Calculated properties

Within r²SCAN, Ti-Zr-W glass (32 at.% Zr and 29 at.% W, balance Ti) (remark: a learned potential made the glass; some cells are partly ordered) is found to have a harmonic cV at 100 K of 0.166 J/(g K), a harmonic cV at 150 K of 0.203 J/(g K), a harmonic cV at 200 K of 0.220 J/(g K), a harmonic cV at 250 K of 0.229 J/(g K), a harmonic cV at 300 K of 0.234 J/(g K) and a harmonic cV at 400 K of 0.239 J/(g K).
amorphous (Zr0.95Ti0.05)O2 was studied in r2SCAN+rVV10 (remark: a learned potential made the glass), where its harmonic cV at 500 K equals 0.553 J/(g K) and its harmonic cV at 600 K equals 0.571 J/(g K).
amorphous Lu2O3 was studied in r2SCAN+rVV10 (remark: a learned potential made the glass), where its harmonic cV at 100 K equals 0.123 J/(g K), its harmonic cV at 150 K equals 0.174 J/(g K), its harmonic cV at 200 K equals 0.211 J/(g K), its harmonic cV at 250 K equals 0.237 J/(g K), its harmonic cV at 300 K equals 0.255 J/(g K) and its harmonic cV at 400 K equals 0.277 J/(g K).
amorphous La-Hf-O (cation ratio La:Hf = 60:40) was studied in r2SCAN+rVV10 (remark: a learned potential made the glass), where its harmonic cV at 500 K equals 0.341 J/(g K) and its harmonic cV at 600 K equals 0.350 J/(g K).